Calculated properties

Rh$_3$SiB (P2$_1$/m, monoclinic); DFT (r2SCAN); stiffness matrix element C$_{11}$: 283 GPa; stiffness matrix element C$_{12}$: 187 GPa; stiffness matrix element C$_{13}$: 247 GPa; stiffness matrix element C$_{22}$: 307 GPa; stiffness matrix element C$_{23}$: 208 GPa; stiffness matrix element C$_{33}$: 314 GPa
Ti2V4O9 (P-3c1); r2SCAN+U and HSE06; frequency of the strongest IR mode: 439 1/cm; IR intensity of the most intense mode: 8809 km/mol; IR intensity summed over all modes: 22354 km/mol; frequency of the highest polar LO mode: 726 1/cm